Q: What does r2SCAN meta-GGA give for orthorhombic Er6Ni2Ga intermetallic (Immm)?
A: The unscreened free-electron (Drude) plasma energy is 1.81 eV, the smallest principal value of unscreened ħω_p is 1.63 eV, the lowest plasmon energy is 13.58 eV, the LSPR quality factor −ε′/ε″ (λ = 633 nm) is 0.17, the solar absorptance αs (opaque) is 42 % and the luminous transmittance T_lum for a 10 nm thin film is 26 %.

Q: What does r2SCAN meta-GGA give for hexagonal MoRu7 intermetallic (P-6m2)?
A: The unscreened free-electron (Drude) plasma energy is 6.18 eV, the smallest principal value of unscreened ħω_p is 5.93 eV, the lowest plasmon energy is 10.85 eV, the solar absorptance αs (opaque) is 29 %, the luminous transmittance T_lum for a 10 nm thin film is 7 % and the width of the hyperbolic region is 0.00 eV.

Q: What does r2SCAN meta-GGA give for tetragonal Ba4CaMg5 intermetallic (P4/mmm)?
A: The unscreened free-electron (Drude) plasma energy is 3.58 eV, the smallest principal value of unscreened ħω_p is 3.28 eV, the lowest plasmon energy is 8.45 eV, the LSPR quality factor −ε′/ε″ (λ = 633 nm) is 0.20, the solar absorptance αs (opaque) is 39 % and the luminous transmittance T_lum for a 10 nm thin film is 36 %.

Task: estimate the r2SCAN meta-GGA result for hexagonal YbZnPb intermetallic (P63mc).
Answer: unscreened free-electron (Drude) plasma energy 2.31 eV, smallest principal value of unscreened ħω_p 1.51 eV, lowest plasmon energy 12.02 eV, solar absorptance αs (opaque) 45 %, luminous transmittance T_lum for a 10 nm thin film 10 % and width of the hyperbolic region 0.00 eV

Task: estimate the r2SCAN meta-GGA result for cubic La6Mg23Ru intermetallic (Fm-3m).
Answer: unscreened free-electron (Drude) plasma energy 1.97 eV, lowest plasmon energy 10.76 eV, LSPR quality factor −ε′/ε″ (λ = 633 nm) 0.70, solar absorptance αs (opaque) 30 %, luminous transmittance T_lum for a 10 nm thin film 24 % and ⟨ε2^inter⟩ (800–2500 nm) 56

Task: estimate the r2SCAN meta-GGA result for tetragonal SrIn4 intermetallic (I4/mmm).
Answer: unscreened free-electron (Drude) plasma energy 4.23 eV, smallest principal value of unscreened ħω_p 2.58 eV, lowest plasmon energy 10.95 eV, LSPR quality factor −ε′/ε″ (λ = 633 nm) 0.01, solar absorptance αs (opaque) 36 % and luminous transmittance T_lum for a 10 nm thin film 14 %

Q: What does r2SCAN meta-GGA give for orthorhombic ScPtGaAl intermetallic (Cmc21)?
A: The unscreened free-electron (Drude) plasma energy is 4.04 eV, the smallest principal value of unscreened ħω_p is 3.15 eV, the lowest plasmon energy is 15.90 eV, the LSPR quality factor −ε′/ε″ (λ = 633 nm) is 0.10, the solar absorptance αs (opaque) is 44 % and the luminous transmittance T_lum for a 10 nm thin film is 25 %.

Task: estimate the r2SCAN+rVV10 result for tetragonal lanthanum zinc telluride La5ZnTe4 (I4/m).
Answer: unscreened free-electron (Drude) plasma energy 2.05 eV, smallest principal value of unscreened ħω_p 1.88 eV, lowest plasmon energy 10.66 eV, LSPR quality factor −ε′/ε″ (λ = 633 nm) 0.14, solar absorptance αs (opaque) 57 % and luminous transmittance T_lum for a 10 nm thin film 66 %

Task: estimate the r2SCAN meta-GGA result for orthorhombic BaIrZn3 intermetallic (Imma).
Answer: unscreened free-electron (Drude) plasma energy 3.41 eV, smallest principal value of unscreened ħω_p 2.95 eV, lowest plasmon energy 11.76 eV, solar absorptance αs (opaque) 57 %, luminous transmittance T_lum for a 10 nm thin film 39 % and width of the hyperbolic region 0.00 eV

Task: estimate the r2SCAN meta-GGA result for tetragonal scandium magnesium niobium carbide Sc2MgNbC (P4/mmm).
Answer: unscreened free-electron (Drude) plasma energy 3.24 eV, smallest principal value of unscreened ħω_p 2.51 eV, lowest plasmon energy 8.26 eV, solar absorptance αs (opaque) 49 %, luminous transmittance T_lum for a 10 nm thin film 31 % and width of the hyperbolic region 0.00 eV

Q: What does r2SCAN+rVV10 give for tetragonal lanthanum gallium bismuth nitride La7GaBi2N2 (I4/mmm)?
A: The unscreened free-electron (Drude) plasma energy is 2.93 eV, the smallest principal value of unscreened ħω_p is 1.65 eV, the lowest plasmon energy is 11.17 eV, the solar absorptance αs (opaque) is 53 %, the luminous transmittance T_lum for a 10 nm thin film is 42 % and the width of the hyperbolic region is 0.00 eV.

Task: estimate the r2SCAN meta-GGA result for BaPdSn3 (I4mm).
Answer: unscreened free-electron (Drude) plasma energy 4.62 eV, smallest principal value of unscreened ħω_p 3.81 eV, lowest plasmon energy 11.69 eV, solar absorptance αs (opaque) 41 %, luminous transmittance T_lum for a 10 nm thin film 22 % and width of the hyperbolic region 0.00 eV

Task: estimate the r2SCAN meta-GGA result for LiCo5Al6 (Cmmm).
Answer: unscreened free-electron (Drude) plasma energy 4.25 eV, smallest principal value of unscreened ħω_p 2.94 eV, lowest plasmon energy 19.36 eV, LSPR quality factor −ε′/ε″ (λ = 633 nm) 0.22, solar absorptance αs (opaque) 47 % and luminous transmittance T_lum for a 10 nm thin film 39 %

Q: What does r2SCAN meta-GGA give for tetragonal Mo2FePt intermetallic (P4/mmm)?
A: The unscreened free-electron (Drude) plasma energy is 5.32 eV, the smallest principal value of unscreened ħω_p is 4.64 eV, the LSPR quality factor −ε′/ε″ (λ = 633 nm) is 0.08, the solar absorptance αs (opaque) is 34 %, the luminous transmittance T_lum for a 10 nm thin film is 11 % and the width of the hyperbolic region is 0.00 eV.

Task: estimate the r2SCAN meta-GGA result for tetragonal scandium zirconium zinc nitride Sc2ZrZnN (P4/mmm).
Answer: unscreened free-electron (Drude) plasma energy 3.18 eV, smallest principal value of unscreened ħω_p 2.73 eV, lowest plasmon energy 9.03 eV, solar absorptance αs (opaque) 52 %, luminous transmittance T_lum for a 10 nm thin film 20 % and width of the hyperbolic region 0.05 eV

Q: What does r2SCAN meta-GGA give for hexagonal Sc3Ni2In3 intermetallic (P-62m)?
A: The unscreened free-electron (Drude) plasma energy is 3.98 eV, the smallest principal value of unscreened ħω_p is 2.90 eV, the lowest plasmon energy is 13.13 eV, the LSPR quality factor −ε′/ε″ (λ = 633 nm) is 0.05, the solar absorptance αs (opaque) is 40 % and the luminous transmittance T_lum for a 10 nm thin film is 25 %.